First-principles data

TaWSe2S2 [#156] by PBE+D3(BJ) → cell volume V (6 atoms) 116.0 Å³, volume per atom 19.34 Å³
AlRu7 [P2/m] by GFN1-xTB (tight binding) → cell volume V 108.8 Å³, number of atoms in the cell 8
BaNiSb [#198] by PBEsol → cell volume V (12 atoms) 317.8 Å³
Hf3TiZr4N2 [Fmmm] by r2SCAN → cell volume V 721.2 Å³, number of formula units Z 4, volume per atom 18.03 Å³
Sr7Ni2O12 [#155] by HSE06 → cell volume V (hexagonal axes, Z = 3) 904.0 Å³
Ba2CuAu [#160] by r2SCAN → cell volume V (hexagonal axes, Z = 3) 460.2 Å³
WMo2CrN4 [#164] by SevenNet-0 (machine-learned potential) → cell volume V 79.05 Å³, number of formula units Z 1, volume per atom 9.881 Å³
chalcopyrite cadmium silicon arsenide by r2SCAN+rVV10 → cell volume V (16 atoms) 378.7 Å³, volume per atom 23.67 Å³
Li4V3Zn3O12 [#22] by PBE+U → cell volume V 919.6 Å³, number of formula units Z 4, volume per atom 10.45 Å³
V4Mn5O12 [#15] by PBEsol → cell volume V (84 atoms) 900.0 Å³
ScBiO4 [#65] by r2SCAN → cell volume V 155.7 Å³, number of atoms in the cell 12
Tl2CdGeS4 [I-42m] by PBEsol → cell volume V 381.4 Å³, number of formula units Z 2, volume per atom 23.84 Å³